Crystal; Space group; Method; Result
orthorhombic CuN4S4Cl2; #62; r²SCAN+rVV10; "unit cell volume 796.0 Å³; number of formula units Z 4"
rhombohedral La2LuScO6; #146; r2SCAN; cell volume V (hexagonal axes, 30 atoms) 487.0 Å³
LuGa2; P6/mmm; HSE06; "cell volume (Z = 1) 57.34 Å³; volume per atom 19.11 Å³"
Mg4Zn3CdTe8; R3m; PBE+D4; "unit cell volume (hexagonal axes) 1526 Å³; number of formula units Z 3"